Calculated properties

Task: estimate the PBE result for orthorhombic WMoGeSi<sub>3</sub> (No. 38).
Answer: unit cell volume 168.8 Å³ and number of formula units Z 2

Task: estimate the r2SCAN+rVV10 result for orthorhombic Y<sub>3</sub>BiO<sub>4</sub>Se<sub>2</sub> (No. 38).
Answer: volume of the unit cell (20 atoms) 352.1 Å³

Task: estimate the SevenNet-l3i5+D3(BJ) (machine-learned potential) result for orthorhombic Cd<sub>5</sub>S<sub>3</sub>Te<sub>2</sub> (No. 44).
Answer: unit cell volume 572.2 Å³ and number of formula units Z 2

Task: estimate the r2SCAN+rVV10 result for IrH7F12 (C2/m).
Answer: unit cell volume (Z = 2) 391.6 Å³ and volume per atom 9.790 Å³

Task: estimate the EAM (force field) result for tetragonal FeCoNi<sub>2</sub> (No. 99).
Answer: conventional cell volume 44.51 Å³ and number of atoms in the cell 4

Task: estimate the r2SCAN result for α-Ta2C (P-3m1).
Answer: unit-cell volume (Z = 1) 41.37 Å³

Task: estimate the optB86b-vdW result for C15 GdRh<sub>2</sub>.
Answer: unit cell volume 423.8 Å³, number of atoms in the cell 24 and volume per atom 17.66 Å³

Task: estimate the PET-OMat-S (machine-learned potential) result for hexagonal NiTaN<sub>2</sub> (No. 187).
Answer: cell volume 41.14 Å³, number of atoms in the cell 4 and volume per atom 10.29 Å³

Q: What does PBEsol give for Sc2Se2Te (Immm)?
A: The unit cell volume is 258.1 Å³ and the number of atoms in the cell is 10.

Task: estimate the r2SCAN+rVV10 result for MnCl2 (P42/mnm).
Answer: unit-cell volume 131.9 Å³ and number of formula units Z 2

Task: estimate the MACE-MPA-0 (machine-learned potential) result for tetragonal Cd<sub>3</sub>ZnO<sub>4</sub> (No. 139).
Answer: conventional cell volume (16 atoms) 204.6 Å³

Q: What does PBE give for rhombohedral Pb<sub>2</sub>SnHfO<sub>6</sub> (No. 160)?
A: The unit cell volume (hexagonal axes) is 433.7 Å³ and the number of atoms in the cell is 30.

Q: What does r2SCAN give for cubic AuPbBi (No. 216)?
A: The unit-cell volume (Z = 4) is 343.9 Å³.

Task: estimate the r2SCAN+rVV10 result for orthorhombic BaErAuSe<sub>3</sub> (No. 63).
Answer: unit-cell volume (24 atoms) 624.0 Å³

Q: What does PET-OMat-S (machine-learned potential) give for hcp hafnium metal?
A: The unit-cell volume is 44.82 Å³ and the number of atoms in the cell is 2.

Task: estimate the r2SCAN result for hexagonal scandium monosulphide (No. 194).
Answer: unit cell volume 72.16 Å³, number of atoms in the cell 4 and volume per atom 18.04 Å³

Task: estimate the HSE06 result for tetragonal SrCaTi<sub>2</sub>N<sub>4</sub> (No. 99).
Answer: unit cell volume 111.1 Å³ and number of atoms in the cell 8

Q: What does optB86b-vdW give for Tl (P63/mmc)?
A: The cell volume V is 59.38 Å³ and the number of atoms in the cell is 2.

Q: What does r2SCAN give for monoclinic Ca<sub>3</sub>Se<sub>2</sub>S (No. 6)?
A: The cell volume V is 351.5 Å³ and the number of formula units Z is 2.

Q: What does PBEsol give for NbPd3Au5 (Imm2)?
A: The volume of the conventional unit cell is 290.2 Å³, the number of atoms in the cell is 18 and the volume per atom is 16.12 Å³.

Task: estimate the HSE06+D3 result for rhombohedral indium(II) sulfide (No. 166).
Answer: cell volume (hexagonal axes, 12 atoms) 305.9 Å³

Q: What does BEEF-vdW give for orthorhombic bismuth tetrathiophosphate (No. 73)?
A: The volume of the conventional unit cell (96 atoms) is 2507 Å³.

Q: What does PBEsol give for cuprite-type disilver oxide?
A: The volume of the conventional unit cell is 104.0 Å³ and the number of formula units Z is 2.

Q: What does PBEsol give for orthorhombic Mg<sub>2</sub>SSe (No. 59)?
A: The volume of the unit cell (8 atoms) is 150.2 Å³ and the volume per atom is 18.77 Å³.

Q: What does r2SCAN give for orthorhombic copper antimony ditelluride (No. 65)?
A: The unit cell volume (8 atoms) is 203.9 Å³ and the volume per atom is 25.48 Å³.

Task: estimate the r2SCAN+rVV10 result for VSbO4 (P21/m).
Answer: unit cell volume (Z = 2) 182.8 Å³

Task: estimate the r2SCAN result for Ti5Ga2 (C2/m).
Answer: unit cell volume 227.2 Å³, number of formula units Z 2 and volume per atom 16.23 Å³

Task: estimate the r2SCAN+U result for orthorhombic manganese(II) selenite (No. 62).
Answer: unit cell volume 248.4 Å³ and number of formula units Z 4

Q: What does LAK give for tetragonal LiAgGa<sub>2</sub>S<sub>4</sub> (No. 121)?
A: The unit cell volume is 342.5 Å³, the number of formula units Z is 2 and the volume per atom is 21.41 Å³.

Task: estimate the vdW-DF-C09 result for triclinic IBrCl<sub>2</sub> (No. 2).
Answer: volume of the conventional unit cell 235.0 Å³ and number of atoms in the cell 8

Q: What does PBE+D3(BJ) give for trigonal copper zinc silicon selenide (No. 164)?
A: The unit cell volume is 169.8 Å³ and the number of formula units Z is 1.

Q: What does PET-MAD-S 1.6 (machine-learned potential) give for monoclinic magnesium metagermanate (No. 12)?
A: The cell volume V (20 atoms) is 216.5 Å³.